Within r2SCAN+rVV10 with HSE06 band edges, a N-site vacancy (VN) in orthorhombic copper(I) dicyanamide [Cmcm] (site 4c at 0 0.28 0.25, in equilibrium with the phases into which the crystal would decompose) is found to have an E_form (EF at midgap) of 2.22 eV.
rhombohedral Cs3Rb2AuSbP [R3m] was studied in PBEsol, where its directional harmonic mean hole mass ⟨1/mh*⟩⁻¹ equals 0.875 m_e.
Within r2SCAN with HSE06 band edges, WRh3 on GaN(000-1) (remark: this method failed its lab check) is found to have a φBn of 1.51 eV and a φBp of 1.64 eV.
rhombohedral BaMn4Se8 (barium manganese selenide) [R-3m] was studied in r2SCAN+rVV10, where its Bader partial charge averaged over Ba sites equals 1.51 e, its Bader partial charge averaged over Mn sites equals 1.19 e and its Bader partial charge averaged over Se sites equals -0.79 e.
orthorhombic CsPuTaO6 (cesium plutonium tantalum oxide) [Imma] was studied in r2SCAN, where its energy above the ground-state hull equals 57 meV per atom, its crystal binding energy relative to isolated atoms equals 5.98 eV atom⁻¹, its theoretical density equals 7.05 g cm⁻³ and its formation energy with SOC equals -2.821 eV atom⁻¹.
Within r2SCAN+U+rVV10, orthorhombic Rb4Cu3PuCl12 (rubidium copper plutonium chloride) [Fmmm] is found to have a heat of formation of -1.7 eV atom⁻¹.
hexagonal Zr2N2S [P6_3/mmc] was studied in r2SCAN's bands fitted to HSE06's (with spin-orbit coupling), where its HSE06+SOC band gap of the bands used equals 1.42 eV.
Rh10BP4 [R-3m] was studied in r2SCAN, where its ratio of absorption cross-section to particle volume for a small sphere suspended in water at wavelengths of 400 to 700 nm equals 21 μm²/μm³ and its ratio of absorption cross-section to particle volume for a small sphere suspended in water at wavelengths of 700 to 1350 nm equals 5.5 μm²/μm³.
Zn5SSe3Te [Imm2] was studied in MN15, where its calculated minimum direct band gap equals 3.283 eV.
Within r2SCAN, tetragonal Sc4Al2O (scandium aluminum oxide) [I4/mmm] is found to have an atomic volume of 19 A^3/atom.
Within HSE06, amorphous (SiO2)0.621(La2O3)0.248(Ta2O5)0.131 (remark: a learned potential made the glass) is found to have a calculated band gap including tail states of 5.490 eV.
Within r2SCAN+rVV10, triclinic CsTe4Se2 [P1] is found to have an atomic volume of 38 A^3/atom.
Within r2SCAN+U, trigonal CaInNpCl6 (calcium indium neptunium chloride) [P-31c] is found to have a m(Np) of 3.70 μB.
monoclinic Sn2VF6 (tin vanadium fluoride) [C2/c] was studied in r2SCAN+U, where its conduction-band effective mass equals 1.30 m_e.
A Cl atom occupying a S lattice site (ClS) in tetragonal DyPS4 [I4_1/acd] (site 32g at 0.09 0.11 0.0) was studied in r2SCAN with HSE06 band edges (remark: further charges may be stable), where its 300 K emission peak width (FWHM) for capture of a VBM hole by the -1 charge state equals 0.49 eV.
Within r2SCAN, orthorhombic intermetallic Ca2InSn3 [Cmmm] is found to have an ε2 at 3 eV excluding the intraband (Drude) term of 8.6 and an ε2 at 5 eV excluding the intraband (Drude) term of 4.8.
K4Co3F12 [C2/m] was studied in r2SCAN+U, where its conduction-band effective mass equals 46.00 m_e.
orthorhombic La3N2Cl3 [Cmcm] was studied in r2SCAN+rVV10, where its net magnetic moment μ equals 0.0 μ_B/atom.
ZnNiGeO4 [P4122] was studied in r2SCAN+U shifted to the HSE06 gap, where its direct optical absorption onset E_onset at 1 μm⁻¹ equals 4.41 eV, its calculated E_onset − Eg equals 0.71 eV, its direct optical absorption onset E_onset at 10 μm⁻¹ equals 5.24 eV, its α_dir(589 nm) equals 0.00 per μm and its ideal solar cell efficiency for a 0.5 μm thick absorber with direct absorption only equals 0.0 %.
CrSnO2 [P63/mmc] was studied in PBEsol, where its lowest zone-center optical phonon frequency (negative if imaginary) equals 35.72 cm-1.
rhombohedral Cs2MgU3O12 (cesium magnesium uranium oxide) [R-3m] was studied in r2SCAN, where its U 6d partial density of states at the Fermi level per eV per U atom equals 0.014, its U 5f partial density of states at the Fermi level per eV per U atom equals 0.41 and its O 2p partial density of states at the Fermi level per eV per O atom equals 0.64.
RbGeIBr2 [P21/m] was studied in r2SCAN+rVV10, where its electron DOS mass mde equals 0.93 m_e, its effective density of states in the conduction band at 300 K equals 2.2e+19 cm^-3, its energy difference between the first and second conduction bands equals 0.19 eV, its hole effective mass mp* equals 4.4 m_e, its valence band DOS mass equals 7.0 m_e and its NV (300 K) equals 4.7e+20 cm^-3.
Within r2SCAN, hexagonal Ti6NiS2 (titanium nickel sulfide) [P-62m] is found to have a principal component of the electric field gradient at the nickel site of 3.59 ×10²¹ V/m², a Ni-site field-gradient asymmetry parameter of 0.00, an absolute value of the nuclear quadrupole coupling constant of nickel of 14.0 MHz, a highest ν_NQR(Ni) of 7.02 MHz, a principal component of the electric field gradient at the sulfur site of -1.35 ×10²¹ V/m² and a S-site field-gradient asymmetry parameter of 0.00.
monoclinic ScTa2S6 (scandium tantalum sulfide) [C2/m] was studied in r2SCAN+rVV10, where its ratio of absorption cross-section to particle volume for a small sphere suspended in water at wavelengths of 400 to 700 nm equals 13 μm²/μm³ and its ratio of absorption cross-section to particle volume for a small sphere suspended in water at wavelengths of 700 to 1350 nm equals 5.4 μm²/μm³.
Within r2SCAN, orthorhombic intermetallic OsGa2 [Fddd] is found to have a conduction-band effective mass of 1.30 m_e.
Within HSE06, a Si atom occupying a B lattice site complexed with a Mg atom occupying a B lattice site (SiB–MgB) in c-boron nitride is found to have a binding energy (Mg_B⁰ + Si_B⁺ → (Mg_B–Si_B)⁺, energy released on pairing) of 0.31 eV and a binding energy (Mg_B⁻ + Si_B⁺ → (Mg_B–Si_B)⁰, energy released on pairing) of 0.78 eV.
orthorhombic intermetallic MgIn2Sn3 [Cmmm] was studied in r2SCAN, where its mean Bader basin volume V_Bader of Mg equals 8.0 Å^3, its mean Bader basin volume V_Bader of In equals 26.4 Å^3 and its mean Bader basin volume V_Bader of Sn equals 32.9 Å^3.
Mn4Co3Rh [I4/mmm] was studied in r2SCAN, where its shear modulus of elasticity equals 102 GPa, its E equals 261 GPa, its Poisson coefficient equals 0.28, its theoretical density equals 8.56 g cm⁻³, its bulk modulus equals 195 GPa and its universal elastic anisotropy index equals 0.39.
monoclinic Co2TeO3 [C2/c] was studied in r2SCAN+U, where its Co-projected mean phonon frequency equals 191 cm-1, its Te-projected mean phonon frequency equals 133 cm-1 and its O-projected mean phonon frequency equals 412 cm-1.
Within r2SCAN+rVV10 and r2SCAN, cubic Na8SnSb4 (sodium tin antimonide) [Fd-3m] is found to have a Fröhlich polaron constant α of conduction electrons of 0.551, an Eb (electron polaron) of 12 meV, a polaronic electron mass of 0.20 m_e, a Frohlich coupling strength for holes of 1.62, a polaronic binding energy of a hole of 35 meV and an average LO phonon energy of 21 meV.
orthorhombic intermetallic RhIn2Sn [Cmcm] was studied in r2SCAN, where its ratio of absorption cross-section to particle volume for a small sphere suspended in water at wavelengths of 400 to 700 nm equals 12 μm²/μm³ and its ratio of absorption cross-section to particle volume for a small sphere suspended in water at wavelengths of 700 to 1350 nm equals 3.7 μm²/μm³.
Within EAM (force field), hexagonal intermetallic FeCo4Pt [P6/mmm] is found to have a compression modulus of 209 GPa.